r²SCAN predicts that TeSe [P1] (remark: signs depend on the cell's orientation) has a second-harmonic generation coefficient d33 of -3.16 pm/V, a second-harmonic generation coefficient d32 of 2.88 pm/V, a second-harmonic generation coefficient d31 of 2.25 pm/V and a second-harmonic generation coefficient d23 of 2.21 pm/V.